- GaSrP [P3m1]: optB86b-vdW V/N 24 Å3/atom
- RhPt3Sn2 [Pmc21]: r2SCAN ρ × λ (worst axis) 32.2 ×10⁻¹⁶ Ω m²
- V2FeNiGe2 [P-4m2]: r2SCAN shear modulus of elasticity 92 GPa, modulus of elasticity in tension 237 GPa
- WRuO6 [P2_1/c]: r2SCAN+rVV10 V/N 12 Å3/atom
- niobium oxytrifluoride (NbOF3) [Aem2], T/K = 300: r2SCAN+rVV10 median phonon mean free path for heat conduction 5.8 nm, median v_g (heat carriers) 3.2 km/s, median relaxation time of heat-carrying phonons 1.7 ps
- ordered Ba0.75Sr0.25F2 [I4/mmm]: r2SCAN electron effective mass in the ab plane 0.58 m0, m_e* along c 0.62 m0
- amorphous Ta0.8Dy0.2O2.3/4H-SiC insulator-semiconductor interface: r2SCAN (remark: a learned potential made the glass) insulator density 7.283 g/cc, optical permittivity of the dielectric 3.947
- RbKOHBr [P2_1/m]: r2SCAN+rVV10 energy above the hull (EAH) 15 meV atom⁻¹, energy of cohesion 3.35 eV per atom, D_calc 3.08 g/cc